Q: What does PBE give for NiAs-type PtSn?
A: The cell volume V (Z = 2) is 83.54 Å³ and the volume per atom is 20.88 Å³.

Task: estimate the PET-OMAD-S (machine-learned potential) result for the Ti-Pd-Ag compound Ti6PdAg in Pm-3, No. 200.
Answer: cell volume V 127.2 Å³ and number of formula units Z 1

Task: estimate the r²SCAN result for the Hf-Zr-Ni compound HfZr2Ni2 in P4/mbm, No. 127.
Answer: cell volume V 175.3 Å³, number of atoms in the cell 10 and volume per atom 17.53 Å³

Q: What does r²SCAN give for the La-Ir compound La7Ir5 in C2/m, No. 12?
A: The cell volume V (Z = 2) is 671.3 Å³ and the volume per atom is 27.97 Å³.

Q: What does r²SCAN give for the zirconium titanium boride Zr2TiB2 in P4/mbm, No. 127?
A: The cell volume V (10 atoms) is 142.7 Å³.

Task: estimate the optB86b-vdW result for the francium titanium chloride Fr2TiCl6 in Fm-3m, No. 225.
Answer: cell volume V (36 atoms) 1089 Å³

Q: What does HSE06 give for Na2MgGeS4 in I-42m, No. 121?
A: The cell volume V (16 atoms) is 332.2 Å³ and the volume per atom is 20.76 Å³.

Task: estimate the r2SCAN+D3(BJ)-ATM result for the zinc scandium indium oxide Zn2ScIn3O8 in R-3m, No. 166.
Answer: cell volume V (hexagonal axes, 42 atoms) 521.5 Å³ and volume per atom 12.42 Å³

Q: What does MACE-MPA-0 (machine-learned potential) give for AlB2-type CrB2 in P6/mmm?
A: The cell volume V is 22.56 Å³, the number of atoms in the cell is 3 and the volume per atom is 7.520 Å³.

Task: estimate the PBE result for ZnGeSb2 in R3m, No. 160.
Answer: cell volume V (hexagonal axes, Z = 3) 356.4 Å³

Task: estimate the r²SCAN result for the calcium aluminum oxide Ca12Al14O33 in I-4, No. 82.
Answer: cell volume V (Z = 2) 1712 Å³

Task: estimate the HSE06 result for the lanthanum zinc oxide La2ZnO4 in Cmce, No. 64.
Answer: cell volume V 392.6 Å³ and number of formula units Z 4

Task: estimate the r²SCAN result for the lanthanum beryllium oxide La2Be2O5 in C2/c, No. 15.
Answer: cell volume V 411.5 Å³ and number of atoms in the cell 36

Task: estimate the SevenNet-l3i5 (machine-learned potential) result for the Au-Co-In compound Au2CoIn in P3m1, No. 156.
Answer: cell volume V (4 atoms) 68.78 Å³ and volume per atom 17.20 Å³

Q: What does optB86b-vdW give for L12 Ni3Fe?
A: The cell volume V is 43.28 Å³ and the number of atoms in the cell is 4.

Task: estimate the r2SCAN+rVV10 result for the silver thorium oxide Ag2Th2O5 in C2/m, No. 12.
Answer: cell volume V 327.2 Å³, number of formula units Z 2 and volume per atom 18.18 Å³

Task: estimate the HSE06 result for Cd4SeS3 in P-43m, No. 215.
Answer: cell volume V 210.2 Å³, number of atoms in the cell 8 and volume per atom 26.28 Å³

Task: estimate the rev-vdW-DF2 result for C4H5BrIN3 in P-1, No. 2.
Answer: cell volume V 383.6 Å³ and number of formula units Z 2

Q: What does r²SCAN give for the Mg-Pd-In compound Mg4PdIn3 in P4/mmm, No. 123?
A: The cell volume V (8 atoms) is 166.8 Å³.

Q: What does r2SCAN+rVV10 give for Mn2GeC in P63/mmc?
A: The cell volume V (8 atoms) is 88.88 Å³ and the volume per atom is 11.11 Å³.

Q: What does N12 give for the hafnium ruthenium titanium oxide Hf2RuTiO8 in Cmmm, No. 65?
A: The cell volume V (24 atoms) is 271.0 Å³ and the volume per atom is 11.29 Å³.

Q: What does LDA give for SrCaF4 in Cmmm?
A: The cell volume V is 199.8 Å³ and the number of atoms in the cell is 12.

Task: estimate the PBE result for the niobium ruthenium boride NbRuB in P-62m, No. 189.
Answer: cell volume V 111.0 Å³ and number of formula units Z 3

Q: What does SevenNet-l3i5 (machine-learned potential) give for VMo2Mn6Si3 in C2/m?
A: The cell volume V (Z = 2) is 286.9 Å³.

Q: What does MS2 give for the Ti-Ta-Ru compound TiTaRu2 in P4/mmm, No. 123?
A: The cell volume V is 59.30 Å³ and the number of atoms in the cell is 4.

Q: What does r2SCAN+rVV10 give for the magnesium manganese telluride MgMn2Te3 in P6_3/mcm, No. 193?
A: The cell volume V is 297.6 Å³ and the number of atoms in the cell is 12.

Task: estimate the r2SCAN+rVV10 result for Cd7Se6Cl2 in P-4m2.
Answer: cell volume V 419.8 Å³, number of formula units Z 1 and volume per atom 27.99 Å³

Task: estimate the rev-vdW-DF2 result for NaZr3Te6 in P-3m1.
Answer: cell volume V 290.8 Å³ and number of formula units Z 1

Task: estimate the r²SCAN result for NiTl7OF in P-3m1, No. 164.
Answer: cell volume V (Z = 2) 484.0 Å³

Task: estimate the r2SCAN+rVV10 result for BiSb2Te3 in P-3m1, No. 164.
Answer: cell volume V 399.2 Å³ and number of formula units Z 2

Task: estimate the r2SCANh result for rhombohedral BiAlO3 in R3c, No. 161.
Answer: cell volume V (hexagonal axes) 331.5 Å³ and number of formula units Z 6

Q: What does r2SCAN+D3(BJ) give for C4H10N2O4 in P2_12_12_1, No. 19?
A: The cell volume V is 618.5 Å³ and the number of atoms in the cell is 80.